DFT results

AgAlS2 (Pna21) / r²SCAN + SOC / valence-band spin-splitting energy: 34 meV / conduction-electron spin splitting: 0.00 meV
Tl3Ce2NpS6 (C2/m) / r²SCAN+rVV10 shifted to the HSE06 gap / static refractive index n(0): 2.46 / high-frequency relative permittivity: 6.05 / RI at 589 nm: 2.62 / optical anisotropy Δn in the long-wavelength limit: 0.069 / birefringence (λ = 589 nm): 0.124 / direct absorption onset at α = 1 μm⁻¹: 2.51 eV
Rh3InAl2 (P4/mmm) / r2SCAN / absorption cross section per unit volume of a small sphere in water from 400 to 700 nm: 18 μm²/μm³ / absorption cross section per unit volume of a small sphere in water from 700 to 1350 nm: 6.5 μm²/μm³
Sc2Al3Ge (R-3m) / PBEsol / lowest zone-center optical phonon frequency (negative if imaginary): 105.1 cm⁻¹ / e-ph resistivity at 300 K (I ∥ ab): 17.21 uOhm cm / e-ph resistivity at 300 K (I ∥ c): 19.66 uOhm cm / electron-phonon coupling strength λ: 0.151 / electron mean free path at 300 K: 13.18 nm